First-principles data

When Zr5BiP2 (space group No. 140) is calculated with r²SCAN, the density of electronic states at εF is 0.48 per eV per atom. We ran r2SCAN + SOC on conduction electrons in NaH2AsO4·H2O (space group No. 11) and found that its 600 K Seebeck coefficient when doped to 1e+18 carriers per cubic centimeter is -508 μV/K, its 600 K Seebeck coefficient when doped to 1e+19 carriers per cubic centimeter is -312 μV/K and its 600 K Seebeck coefficient when doped to 1e+20 carriers per cubic centimeter is -136 μV/K. We ran HSE06+D3(BJ) on Ca2GeI6 (space group No. 166) and found that its softest optical mode frequency at q = 0 (negative if unstable) is 17.42 1/cm. We ran r2SCAN+rVV10 on Pm-3m LaSn3(100) on Fm-3m KBr(100) (remark: this method failed a lab check: work of separation) and found that its work of separation (WoS) is 0.555 J/m^2. When the delafossite-type PdCoO2 (01−12)/Sb (0001) interface is calculated with r2SCAN+rVV10 (remark: this method failed its lab check), the interfacial cleavage energy is 0.78 J/m^2 and the contact angle θ is 0 °. We ran r²SCAN on LaNiCu4 (space group No. 187) and found that its imaginary dielectric function ε2 (interband only) at 0.5 eV is 134, its imaginary dielectric function ε2 (interband only) at 0.75 eV is 82, its imaginary dielectric function ε2 (interband only) at 1 eV is 37, its imaginary dielectric function ε2 (interband only) at 1.25 eV is 23, its imaginary dielectric function ε2 (interband only) at 1.5 eV is 18 and its imaginary dielectric function ε2 (interband only) at 2 eV is 16. When ScTiCo4 (space group No. 216) is calculated with GGA-PBEsol, the compression modulus is 204 GPa. When BaNiF4 (space group No. 36) is calculated with GGA-PBEsol, the low-frequency dielectric constant is 12.4. We ran r²SCAN on CaYAuSi3 (space group No. 69) and found that its Ca-3d N(EF) per eV per Ca atom is 0.36, its Y-4d N(EF) per eV per Y atom is 0.99, its Au-5d N(EF) per eV per Au atom is 0.092 and its Si-3p N(EF) per eV per Si atom is 0.17. When NaIO2F2 (space group No. 63) is calculated with r²SCAN, the low-frequency dielectric constant is 7.4. When CsPbF3 (space group R3c) is calculated with r²SCAN, the band center of the strongest IR absorption is 159 1/cm, the intensity of the strongest infrared line is 659 km/mol, the total infrared intensity is 1618 km/mol and the maximum polar-mode LO frequency ωLO is 349 1/cm. We ran r²SCAN on NaMg2(SeO3)2(OH) (space group Pnma) and found that its compression modulus is 56 GPa.